Simulation summary

formula  space group  functional  result
Nb3Mo2C  Cmcm  r²SCAN  unit cell volume (Z = 4) 359.5 Å³
AlScY2O6  R-3, no. 148  GGA-PBEsol  unit-cell volume (hexagonal axes) 337.5 Å³; number of atoms in the cell 30; volume per atom 11.25 Å³
AuPt3  R-3m, no. 166  r²SCAN  volume of the conventional unit cell (hexagonal axes, Z = 3) 189.5 Å³
TiHfNO  R3m, no. 160  GGA-PBEsol  conventional cell volume (hexagonal axes, 12 atoms) 126.3 Å³